Calculated properties

Q: What does HISS+SOC give for BeIn2SnAs2P2 (C2) (under an applied pressure of 3 GPa) (remark: without LO-TO splitting)?
A: The highest Γ-point phonon frequency is 575 cm-1.

Task: estimate the r2SCAN result for Mn5B6 (Cmmm).
Answer: 3d-projected electron count per Mn site in the occupied bands 5.8, Mn 3d-band center vs. EF (occupied states) -2.66 eV, 2p-projected electron count per B site in the occupied bands 2.7 and B 2p-band center vs. EF (occupied states) -5.44 eV

Q: What does r²SCAN+rVV10 give for AuCOCl (Cmcm)?
A: The cell volume per atom is 20.3 Å^3/atom.

Q: What does r2SCAN give for LaMoN3 (R3c) (remark: signs depend on the cell's orientation)?
A: The piezoelectric coefficient d15 is -258 pC/N, the piezoelectric coefficient d22 is -62.6 pC/N, the piezoelectric coefficient d31 is -0.7 pC/N and the piezoelectric coefficient d33 is -16.7 pC/N.

Task: estimate the r²SCAN+rVV10 result for Im-3m Nb(110) on P21/m HfS3(001).
Answer: shortest film–substrate distance 2.35 angstrom and interfacial dipole shift -0.02 eV

Q: What does r2SCAN give for SrTiSi2O7 (Cmcm) ([001] axis strained uniaxially by +0.75%) (remark: without LO-TO splitting)?
A: The highest Γ-point phonon frequency is 1250 cm-1.

Q: What does r²SCAN+rVV10 give for orthorhombic InS (Pnnm)?
A: The lattice thermal conductivity along the most conductive direction at 300 K (BTE, r2SCAN) is 7.94 W m⁻¹ K⁻¹.

Task: estimate the r²SCAN+rVV10 result for ZrV2S5 (C2/m).
Answer: calculated band gap 0.00 eV

Q: What does PBEsol give for NaGeSb (R3m)?
A: The Hill-averaged shear modulus GH is 16.82 GPa, the Young's modulus (Voigt–Reuss–Hill average) is 42.50 GPa, the C11 is 69.29 GPa, the C12 is 17.16 GPa, the C13 is 17.09 GPa and the C33 is 38.37 GPa.

Q: What does r²SCAN+rVV10 with HSE06 band edges give for a Mg-for-Sc substitution (Mg_Sc) in ScSbSe3 (R3m) (under the most favorable growth conditions for the defect)?
A: The charge-state 0 formation energy (EF at the VB maximum) is 0.41 eV and the charge-state -1 formation energy (EF at the VB maximum) is 0.41 eV.

Task: estimate the HSE06 result for hexagonal CrSi2 ((0001) plane strained biaxially by -1%).
Answer: min. optical phonon freq. at Γ (imag. as negative) 223.2 cm-1

Task: estimate the rigid-ion Morse (force field) result for SrZrGe2O7 (C2).
Answer: min. optical phonon freq. at Γ (imag. as negative) 34.65 cm-1

Q: What does r2SCAN give for Ba2Zr7O16(11-23) (R-3) (terminated by 2 O, with 3 O beneath)?
A: The γ_surf is 0.85 J/m2.

Task: estimate the HSE06 result for the Nb–vacancy complex (Nb_Ti–v_Ti) in anatase TiO2 (remark: shallow levels aren't counted).
Answer: lowest stable charge state -3 e

Q: What does r2SCAN give for Zr3Ti3Ga2Si (P-62m)?
A: The calculated density is 5.91 g cm⁻³.

Q: What does r2SCAN give for Ca2Pd4Bi3 (Cmce)?
A: The ⟨q_Bader⟩(Ca) is 1.42 e, the ⟨q_Bader⟩(Pd) is -0.68 e and the ⟨q_Bader⟩(Bi) is -0.04 e.